First-principles data

We ran r²SCAN on tetragonal CuKCs4O2Se (P4/mmm) and found that its conventional cell volume is 309.8 Å³ and its number of formula units Z is 1. When hexagonal Cs2Se (P63/mmc) is calculated with PBE+D3, the conventional cell volume (Z = 2) is 264.3 Å³. We ran PET-MAD-S 1.6 (machine-learned potential) on trigonal ordered ZnSe0.5Te0.5 (P3m1) and found that its conventional cell volume is 307.4 Å³ and its number of atoms in the cell is 12. We ran PBEsol on hexagonal Zr4SiP3 (P-6m2) and found that its conventional cell volume (8 atoms) is 147.7 Å³ and its volume per atom is 18.46 Å³. We ran rev-vdW-DF2 on rhombohedral GeSb2Se2Te2 (R3m) and found that its conventional cell volume (hexagonal axes) is 598.0 Å³ and its number of formula units Z is 3. When tetragonal In3SbSe2 (I4/mmm) is calculated with r²SCAN-L, the conventional cell volume (12 atoms) is 317.7 Å³. We ran PBEsol on orthorhombic Cu2SiS2Te (Imm2) and found that its conventional cell volume is 235.3 Å³ and its number of atoms in the cell is 12. We ran SOGGA on tetragonal Al3NiMn2 (P4/mmm) and found that its conventional cell volume is 73.76 Å³, its number of atoms in the cell is 6 and its volume per atom is 12.29 Å³. We ran PBE on hexagonal Pb2Fe3Hf3Ge (P-6) and found that its conventional cell volume is 166.5 Å³, its number of atoms in the cell is 9 and its volume per atom is 18.50 Å³. We ran B3LYP on cubic SrN2O6 (Pa-3) and found that its conventional cell volume is 497.2 Å³ and its number of atoms in the cell is 36. We ran r²SCAN on rhombohedral Pt4Si (R-3m) and found that its conventional cell volume (hexagonal axes, 30 atoms) is 478.2 Å³. When monoclinic Ir3Co3W2 (Pm) is calculated with r²SCAN, the conventional cell volume (8 atoms) is 105.7 Å³ and the volume per atom is 13.21 Å³. We ran SevenNet-l3i5 (machine-learned potential) on rhombohedral ordered Hf0.5Ti0.5O2 (R-3m) and found that its conventional cell volume (hexagonal axes) is 366.4 Å³ and its number of atoms in the cell is 36. We ran MACE-MPA-0 (machine-learned potential) on trigonal AgScTe2 (P3m1) and found that its conventional cell volume is 119.1 Å³, its number of formula units Z is 1 and its volume per atom is 29.78 Å³. We ran r²SCAN on trigonal ZrNiTe (P-3m1) and found that its conventional cell volume (Z = 2) is 140.9 Å³ and its volume per atom is 23.48 Å³. We ran SCAN on O3-type CoNaO2 and found that its conventional cell volume (hexagonal axes) is 111.9 Å³ and its number of formula units Z is 3. When monoclinic ScY3S6 (Cm) is calculated with r²SCAN+D3(BJ), the conventional cell volume is 483.2 Å³, the number of atoms in the cell is 20 and the volume per atom is 24.16 Å³. When Zr3PtAl3Si2 (P-62m) is calculated with r²SCAN, the conventional cell volume (Z = 1) is 153.5 Å³ and the volume per atom is 17.06 Å³. We ran LAK on cubic Ta (Im-3m) and found that its conventional cell volume is 38.02 Å³ and its number of atoms in the cell is 2. We ran r²SCAN on monoclinic Ag2OsSc8 (C2/m) and found that its conventional cell volume (22 atoms) is 472.8 Å³. When tetragonal Ga2Pt5Sc (I4/mmm) is calculated with r²SCAN, the conventional cell volume is 244.4 Å³ and the number of formula units Z is 2. When monoclinic CoSc3Ge3 (C2/m) is calculated with r²SCAN, the conventional cell volume (Z = 4) is 492.2 Å³. When orthorhombic CrSCl (Pmmn) is calculated with r²SCAN+rVV10, the conventional cell volume is 119.6 Å³ and the number of atoms in the cell is 6. We ran SevenNet-0 (machine-learned potential) on monoclinic NiTiSi (C2/m) and found that its conventional cell volume is 160.4 Å³, its number of formula units Z is 4 and its volume per atom is 13.37 Å³. When orthorhombic HgNa2SiS2Se2 (Fmm2) is calculated with r²SCAN+SOC, the conventional cell volume is 837.9 Å³ and the number of atoms in the cell is 32. When orthorhombic NiLaCaN2 (Cmcm) is calculated with r²SCAN, the conventional cell volume is 343.4 Å³ and the number of formula units Z is 4. We ran PBEsol on tetragonal Ga4BSb5 (I-4m2) and found that its conventional cell volume (20 atoms) is 523.0 Å³. When tetragonal GaPt2Ti2Sb (I-42d) is calculated with PBEsol, the conventional cell volume is 443.1 Å³ and the number of formula units Z is 4. We ran SevenNet-0 (machine-learned potential) on tetragonal Ga5ZnSc (P4/mmm) and found that its conventional cell volume (7 atoms) is 127.7 Å³. When rhombohedral LaRb2CsI6 (R3) is calculated with PET-MAD-S 1.6+D3(BJ) (machine-learned potential), the conventional cell volume (hexagonal axes) is 1606 Å³ and the number of atoms in the cell is 30. We ran r²SCAN+D3(BJ) on BaHOBr (P63mc) and found that its conventional cell volume (Z = 2) is 187.3 Å³. We ran rev-vdW-DF2 on tetragonal WS3 (P4/nmm) and found that its conventional cell volume is 230.9 Å³, its number of formula units Z is 2 and its volume per atom is 28.87 Å³.